Simulation summary

Compound & Space group & System & Theory & Remark & Result \\
\hline
C4H7BrClNS2 & Cc & - & PET-MAD-S 1.6 (machine-learned potential) & - & Hill shear modulus 2.60 GPa; Hill-averaged Young's modulus 6.96 GPa; VRH Poisson's ratio 0.338; polycrystalline longitudinal elastic wave velocity v$_l$ 2.384 km s⁻¹; polycrystalline shear wave velocity 1.179 km s⁻¹; Debye temperature from elastic constants 164.3 K \\
BeMg2Zn2Te5 & R3m & - & PET-OMat-S (machine-learned potential) & - & Hill shear modulus 17.64 GPa; Hill-averaged Young's modulus 46.09 GPa; C11 64.56 GPa; C12 26.23 GPa; C13 23.91 GPa; C33 81.31 GPa \\
Y$_4$CdAuZn$_2$ & Pmm2 & 1 + 1 superlattice & MACE-MPA-0 (machine-learned potential) & - & Hill shear modulus 30.10 GPa; Hill-averaged Young's modulus 77.51 GPa; maximum phonon frequency at Γ (simulation cell) 146.1 1/cm; VRH Poisson's ratio 0.287; polycrystalline longitudinal elastic wave velocity v$_l$ 3.827 km s⁻¹; polycrystalline shear wave velocity 2.090 km s⁻¹ \\
benitoite-type BaSi$_4$O$_9$ & - & - & r²SCAN & - & Hill shear modulus 82.19 GPa; Hill-averaged Young's modulus 208.0 GPa; C11 248.7 GPa; C12 76.82 GPa; C13 95.40 GPa \\
MgZn$_3$Si$_4$O$_{12}$ & C2 & - & SevenNet-0 (machine-learned potential) & - & Hill shear modulus 30.06 GPa; Hill-averaged Young's modulus 82.54 GPa; maximum phonon frequency at Γ (simulation cell) 1071 1/cm; E$_{mix}$ (ref. ZnSiO$_3$ and MgSiO$_3$, both Ibam) -1.133 meV/atom; VRH Poisson's ratio 0.373; polycrystalline longitudinal elastic wave velocity v$_l$ 7.003 km s⁻¹ \\
Mg$_6$OsS$_6$O$_2$ & I4/mmm & - & PET-OMat-S (machine-learned potential) & - & Hill shear modulus 44.64 GPa; Hill-averaged Young's modulus 111.1 GPa; C11 130.3 GPa; C12 41.13 GPa; C13 32.25 GPa; C33 184.4 GPa \\
Ti$_2$SiGeO$_8$ & Pmma & - & SevenNet-0 (machine-learned potential) & - & Hill shear modulus 119.6 GPa; Hill-averaged Young's modulus 302.2 GPa; VRH Poisson's ratio 0.263; polycrystalline longitudinal elastic wave velocity v$_l$ 9.001 km s⁻¹; polycrystalline shear wave velocity 5.102 km s⁻¹; Debye temperature from elastic constants 790.0 K \\
BAl$_2$P$_2$As & P3m1 & - & SevenNet-0 (machine-learned potential) & - & Hill shear modulus 35.93 GPa; Hill-averaged Young's modulus 94.74 GPa; C11 132.2 GPa; C12 63.96 GPa; C13 57.32 GPa; C33 162.5 GPa \\
Fe$_2$CoNi & P4/mmm & - & EAM (force field) & doubtful: it relaxed to a cell whose proportions differ from the given one's by over 8% & Hill shear modulus 54.22 GPa; Hill-averaged Young's modulus 145.8 GPa; C11 177.3 GPa; C12 145.8 GPa; C13 146.4 GPa; C33 177.8 GPa \\
LaAu$_5$ & F-43m & - & SevenNet-0 (machine-learned potential) & - & Hill shear modulus 15.18 GPa; Hill-averaged Young's modulus 43.45 GPa; C11 118.9 GPa; C12 97.65 GPa; C44 19.26 GPa; VRH Poisson's ratio 0.431 \\
ZrNiP & P-6m2 & - & PET-OMat-S (machine-learned potential) & - & Hill shear modulus 97.35 GPa; Hill-averaged Young's modulus 246.7 GPa; C11 329.7 GPa; C12 151.2 GPa; C13 105.4 GPa; C33 240.7 GPa \\
Y$_5$Te & P4/mmm & - & PBEsol & - & Hill shear modulus 25.61 GPa; Hill-averaged Young's modulus 65.15 GPa; C11 91.52 GPa; C12 26.74 GPa; C13 38.82 GPa; C33 50.26 GPa \\
MoReGaC & P-3m1 & - & PET-OMat-S (machine-learned potential) & - & Hill shear modulus 64.49 GPa; Hill-averaged Young's modulus 173.2 GPa; C11 237.9 GPa; C12 113.0 GPa; C13 184.0 GPa; C33 307.2 GPa \\
Sr$_3$Ni & P6$_3$22 & - & HSE06 & - & Hill shear modulus 11.56 GPa; Hill-averaged Young's modulus 28.52 GPa; C11 32.77 GPa; C12 10.43 GPa; C13 9.18 GPa; C33 37.69 GPa \\
H$_4$NF-I & - & - & PBEsol & - & Hill shear modulus 6.01 GPa; Hill-averaged Young's modulus 17.03 GPa; C11 43.03 GPa; C12 31.22 GPa; C13 28.55 GPa \\
TiSnPt$_2$S$_7$Te & Cm & - & MACE-MPA-0+D3(BJ) (machine-learned potential) & - & Hill shear modulus 21.95 GPa; Hill-averaged Young's modulus 58.08 GPa; maximum phonon frequency at Γ (simulation cell) 346.5 1/cm; E$_{mix}$ (ref. Sn$_2$Pt$_2$S$_7$Te and Ti$_2$Pt$_2$S$_7$Te, both Cm) 14.47 meV/atom; VRH Poisson's ratio 0.323; polycrystalline longitudinal elastic wave velocity v$_l$ 3.730 km s⁻¹ \\